Calculated properties

Cl<sub>2</sub>CsHgNO<sub>3</sub> in P6<sub>3</sub>/mmc | r2SCAN+rVV10 | magnetic moment per formula unit: 0.00 μB